{"compound": "Al₅N₄As", "space_group": "Imm2, #44", "method": "DFT (r2SCAN)", "E_form [eV atom⁻¹]": -1.19}
{"compound": "Be₈CoTi₃", "space_group": "R3m, #160", "method": "DFT (r2SCAN)", "Be–Be nearest-neighbor distance [Å]": 2.18, "first-neighbor distance r(Ti–Be) [Å]": 2.53, "first-neighbor distance r(Co–Be) [Å]": 2.56}
{"compound": "Tl₂H₂Se", "space_group": "C2/m, #12", "method": "r2SCAN+rVV10", "mean net atomic charge of Tl from Bader analysis [e]": 0.47, "mean net atomic charge of H from Bader analysis [e]": -0.02, "mean net atomic charge of Se from Bader analysis [e]": -0.90}
{"compound": "Ni₄ScLa", "space_group": "F-43m, #216", "method": "DFT (r2SCAN)", "reflectivity at 450 nm [%]": 57, "reflectivity at 550 nm [%]": 62, "reflectivity at 633 nm [%]": 64, "reflectivity at 650 nm [%]": 63}
{"compound": "GaOs₄Hf₃", "space_group": "Im-3m, #229", "system": "Cu as a dilute alloying solute", "method": "DFT (r2SCAN)", "dilute heat of solution of Cu [eV]": 0.64, "copper solution energy E_sol at saturation [eV]": 0.64, "Cu-induced volume change per dopant atom [Å^3]": -0.1, "ΔH_sol(saturation) − ΔH_sol(elemental reference) [eV]": 0.00}
{"compound": "RuScSr₂O₆", "space_group": "P-1, #2", "system": "same cell size and shape as Sr₂LaRuO₆", "method": "DFT-PBEsol", "remark": "doubtful: the gap is so narrow that the bands may be crossed or inverted", "calculated energy gap [eV]": 0.02}
{"compound": "TmN₃O₉(101) surface", "space_group": "P2₁/c, #14", "system": "outermost layer O (out of NO₃), subsurface O (out of NO), a half layer of O, N (out of NO), TmO, NO₂ (out of NO₃) and NO₂", "method": "r2SCAN+rVV10", "outward relaxation of surface O atoms relative to the slab center [Å]": -0.03}
{"compound": "SnIr₄La₂As₃", "space_group": "P-4m2, #115", "method": "DFT (r2SCAN)", "ρλ figure of merit along the worst transport axis [×10⁻¹⁶ Ω m²]": 17.5}
{"compound": "YAl", "space_group": "Pbcm", "method": "DFT (r2SCAN)", "ε″ (interband, 0.5 eV)": 62, "ε″ (interband, 0.75 eV)": 43, "ε″ (interband, 1 eV)": 42, "ε″ (interband, 1.25 eV)": 32, "ε″ (interband, 1.5 eV)": 30, "ε″ (interband, 2 eV)": 18}
{"compound": "a-Mo₅₆Ni₃₂Nb₁₂", "method": "DFT (r2SCAN)", "remark": "a learned potential made the glass", "Kubo-Greenwood resistivity at 300 K [μΩ-cm]": 115}
{"compound": "BaTi(PO4)2", "space_group": "C2/c", "method": "DFT (r2SCAN)", "ρ [g/cm³]": 3.73, "energy above the convex hull of competing phases [meV per atom]": -33, "atomisation energy per atom [eV atom⁻¹]": 5.99}
{"compound": "SnMnCaO₄", "space_group": "Imma, #74", "method": "r2SCAN+U", "first-neighbor distance r(Sn–O) [Å]": 2.04, "first-neighbor distance r(Mn–O) [Å]": 2.19, "first-neighbor distance r(Ca–O) [Å]": 2.20}